Simulation summary

AM05 gives CdMg2Ti in P4/mmm, No. 123 (remark: not the ground state; doubtful) a cell volume V (Z = 1) of 77.35 Å³.
r²SCAN+rVV10 gives LiMoO3 in P-1 a cell volume (10 atoms) of 104.2 Å³.
TM gives CrTaN2 in Cm a unit cell volume of 78.37 Å³, a number of formula units Z of 2 and a volume per atom of 9.797 Å³.
PBE predicts that InNaSe2 in R-3m, No. 166 has a unit cell volume (hexagonal axes, Z = 3) of 298.8 Å³ and a volume per atom of 24.90 Å³.
LDA gives AsClTa in R3m, No. 160 a unit cell volume (hexagonal axes, 9 atoms) of 169.9 Å³.
PET-OMAD-S (machine-learned potential) gives K3P in P63/mmc a unit-cell volume (Z = 2) of 273.1 Å³ and a volume per atom of 34.14 Å³.
rVV10 predicts that CeRu4Sb12 in Im-3 has a unit cell volume (Z = 2) of 853.1 Å³.
r²SCAN+rVV10 gives PbSe4Sr3 in Pm-3m, No. 221 a conventional cell volume of 240.3 Å³ and a number of formula units Z of 1.
MACE-MPA-0 (machine-learned potential) predicts that InTaO4 in C2 has a volume of the unit cell of 601.1 Å³ and a number of atoms in the cell of 48.
r2SCAN gives C15 Ir2La a conventional cell volume of 457.0 Å³ and a number of formula units Z of 8.
AM05 gives CdIn4Sb4S in R3m a unit cell volume (hexagonal axes) of 997.9 Å³ and a number of formula units Z of 3.
PBEsol predicts that zinc blende PbS has a unit cell volume of 279.4 Å³ and a number of formula units Z of 4.
AM05 gives wurtzite InN in P63mc a conventional cell volume (Z = 2) of 62.08 Å³.
HSE06+D3 gives dry ice (CO2) a cell volume V (12 atoms) of 181.7 Å³ and a volume per atom of 15.14 Å³.
SevenNet-0 (machine-learned potential) predicts that CTiV in R-3m, No. 166 has a cell volume (hexagonal axes) of 219.0 Å³ and a number of formula units Z of 6.
PET-MAD-S 1.6 (machine-learned potential) gives F3Li2NaO3W in R3, No. 146 a unit cell volume (hexagonal axes, 30 atoms) of 335.1 Å³.
PBE gives LiO in P-62m, No. 189 a conventional cell volume of 100.3 Å³ and a number of atoms in the cell of 12.
r2SCAN gives CuGePt14 in P2/m, No. 10 a unit cell volume of 240.8 Å³ and a number of formula units Z of 1.
N12 gives GeNaP in R3m, No. 160 a unit cell volume (hexagonal axes, Z = 3) of 190.7 Å³.
HSE06 predicts that MgPb5S2Se3Te in I4mm, No. 107 has a unit-cell volume of 1359 Å³ and a number of formula units Z of 4.
MS-B86bl gives RuFeP2 in Pmc21 a unit cell volume (Z = 2) of 97.78 Å³ and a volume per atom of 12.22 Å³.
r2SCAN predicts that Cs2Sn2Br3Cl2I in Amm2 has a volume of the conventional unit cell of 794.0 Å³ and a number of atoms in the cell of 20.
r2SCAN predicts that Sc4RhCu2In in R-3m has a volume of the unit cell (hexagonal axes) of 440.2 Å³ and a number of formula units Z of 3.
r2SCAN gives Ti2Cd in P63/mmc a unit cell volume of 110.8 Å³, a number of atoms in the cell of 6 and a volume per atom of 18.47 Å³.
r2SCAN gives Cu4InLiTi2 in R-3m, No. 166 a conventional cell volume (hexagonal axes, 24 atoms) of 337.0 Å³.
r²SCAN+rVV10 predicts that In3KS5 in R32, No. 155 has a volume of the conventional unit cell (hexagonal axes) of 2960 Å³ and a number of atoms in the cell of 108.
rev-vdW-DF2 gives SeTe7W2Zr2 in Pm, No. 6 a cell volume V of 323.2 Å³ and a number of formula units Z of 1.
PBEsol gives AlBGaP2Sb in C2, No. 5 a cell volume V of 464.5 Å³ and a number of atoms in the cell of 24.
r²SCAN+SOC gives AuC2Hf4Si in P-6m2, No. 187 a unit cell volume (8 atoms) of 127.0 Å³ and a volume per atom of 15.87 Å³.
rev-vdW-DF2 predicts that Mn15Si26 in I-42d has a volume of the conventional unit cell (164 atoms) of 1948 Å³ and a volume per atom of 11.88 Å³.
r2SCAN gives BaPb3 in Pm-3m a unit cell volume (Z = 1) of 133.0 Å³ and a volume per atom of 33.26 Å³.
r2SCAN predicts that Sr3CaRe2N6 in P-3m1 has a volume of the conventional unit cell of 227.0 Å³, a number of formula units Z of 1 and a volume per atom of 18.92 Å³.